Calculated properties

RPBE against the same mixture run on β-Cr2P2O7, compare: mixture finished: energy in RPBE above the mixture of its competing phases = 51 meV per atom
RPBE against the same mixture run on monoclinic Mn11SiO24 in No. 3, compare: mixture finished: energy in RPBE above the mixture of its competing phases = 46 meV per atom
RPBE against the same mixture run on monoclinic Co2CrO6 in No. 12, compare: mixture finished: energy in RPBE above the mixture of its competing phases = -19 meV per atom
RPBE against the same mixture run on monoclinic LiTi3O5 in No. 8, compare: mixture finished: energy in RPBE above the mixture of its competing phases = 49 meV per atom